DFT results

compound  space group  theory  principal refractive index at 589 nm (5° from a)  n_b(589 nm)  RI at 589 nm (close to the ab-plane normal)
Cs2MoF7  C2/c, monoclinic  r2SCAN+U shifted to the HSE06 gap  1.61  1.62  1.65